Simulation summary

trigonal Li$_2$TlMgSbSe$_4$ [P3m1, #156] by r²SCAN+rVV10 → cell volume V (9 atoms) 224.4 Å³, volume per atom 24.93 Å³